{"compound": "Mg2ZrPd2", "space_group": "Cmmm", "method": "r²SCAN", "field gradient Vzz (Mg) [×10²¹ V/m²]": -0.47, "field gradient's asymmetry (Mg)": 0.52, "quadrupole coupling size (Mg) [MHz]": 2.28, "highest NQR line (Mg) [MHz]": 0.652, "field gradient Vzz (Zr) [×10²¹ V/m²]": 3.70, "field gradient's asymmetry (Zr)": 0.05}
{"compound": "Nb5Cr4Ru", "space_group": "P4/mmm", "method": "r²SCAN", "field gradient Vzz (Ru) [×10²¹ V/m²]": -1.91, "field gradient's asymmetry (Ru)": 0.00, "quadrupole coupling size (Ru) [MHz]": 21.3, "highest NQR line (Ru) [MHz]": 6.39}